Calculated properties

Y₂In₃ (Fdd2) by DFT-r2SCAN → ⟨V_Bader⟩(Y) 18.6 Å³, ⟨V_Bader⟩(In) 31.2 Å³
C₁₄H₁₄N₄O₆ (P1̄) by r²SCAN+rVV10 → ⟨V_Bader⟩(C) 8.8 Å³, ⟨V_Bader⟩(H) 5.9 Å³, ⟨V_Bader⟩(O) 15.1 Å³, ⟨V_Bader⟩(N) 10.8 Å³
K₃La₃CeS₈ (R3̄m) by r²SCAN+rVV10 → ⟨V_Bader⟩(K) 21.9 Å³, ⟨V_Bader⟩(La) 21.6 Å³, ⟨V_Bader⟩(Ce) 18.6 Å³, ⟨V_Bader⟩(S) 36.2 Å³
C₁₁H₁₇F₃N₂O₂ (P1̄) by r²SCAN+rVV10 → ⟨V_Bader⟩(C) 7.4 Å³, ⟨V_Bader⟩(H) 6.0 Å³, ⟨V_Bader⟩(O) 16.9 Å³, ⟨V_Bader⟩(N) 12.1 Å³, ⟨V_Bader⟩(F) 15.4 Å³
Sc₂InPuO₈ (Cmmm) by r²SCAN+U → ⟨V_Bader⟩(Sc) 8.6 Å³, ⟨V_Bader⟩(In) 11.9 Å³, ⟨V_Bader⟩(Pu) 12.9 Å³, ⟨V_Bader⟩(O) 13.9 Å³
half-Heusler HfIrAs by DFT-r2SCAN → ⟨V_Bader⟩(Hf) 13.7 Å³, ⟨V_Bader⟩(Ir) 22.7 Å³, ⟨V_Bader⟩(As) 20.2 Å³
BiAl₂Te₄ (I4/m) by r²SCAN+rVV10 → ⟨V_Bader⟩(Bi) 36.6 Å³, ⟨V_Bader⟩(Al) 8.2 Å³, ⟨V_Bader⟩(Te) 44.6 Å³
PtAuZn4 (C2/m) by DFT-r2SCAN → ⟨V_Bader⟩(Pt) 19.7 Å³, ⟨V_Bader⟩(Au) 20.1 Å³, ⟨V_Bader⟩(Zn) 12.0 Å³
V₄Ir₂CN (P3̄m1) by DFT-r2SCAN → ⟨V_Bader⟩(V) 8.4 Å³, ⟨V_Bader⟩(Ir) 18.9 Å³, ⟨V_Bader⟩(C) 9.9 Å³, ⟨V_Bader⟩(N) 9.2 Å³
Ca6AgAu3 (P21/m) by DFT-r2SCAN → ⟨V_Bader⟩(Ca) 17.5 Å³, ⟨V_Bader⟩(Ag) 42.6 Å³, ⟨V_Bader⟩(Au) 48.2 Å³
Zr₂AuIn (P4/mmm) by DFT-r2SCAN → ⟨V_Bader⟩(Zr) 16.6 Å³, ⟨V_Bader⟩(Au) 24.3 Å³, ⟨V_Bader⟩(In) 25.4 Å³
Mn₂WGe (I4/mmm) by DFT-r2SCAN → ⟨V_Bader⟩(Mn) 11.7 Å³, ⟨V_Bader⟩(W) 17.2 Å³, ⟨V_Bader⟩(Ge) 16.1 Å³
MgPt₂O₆ (P3̄1m) by DFT-r2SCAN → ⟨V_Bader⟩(Mg) 4.9 Å³, ⟨V_Bader⟩(Pt) 11.8 Å³, ⟨V_Bader⟩(O) 11.8 Å³
V6PtSi (Pm-3) by DFT-r2SCAN → ⟨V_Bader⟩(V) 11.0 Å³, ⟨V_Bader⟩(Pt) 22.0 Å³, ⟨V_Bader⟩(Si) 18.1 Å³
MnPd5Zn2 (I4/mmm) by DFT-r2SCAN → ⟨V_Bader⟩(Mn) 11.3 Å³, ⟨V_Bader⟩(Pd) 16.5 Å³, ⟨V_Bader⟩(Zn) 10.8 Å³
Ga3SiCN3 (Pm) by DFT-r2SCAN → ⟨V_Bader⟩(Ga) 9.4 Å³, ⟨V_Bader⟩(Si) 3.9 Å³, ⟨V_Bader⟩(C) 16.0 Å³, ⟨V_Bader⟩(N) 13.4 Å³